Calculated properties

1. BaRh$_{2}$Zn$_{3}$ (space group P6/mmm, No. 191): optB88-vdW (remark: doubtful: it includes the strain energy of another functional's geometry) formation energy -0.44 eV per atom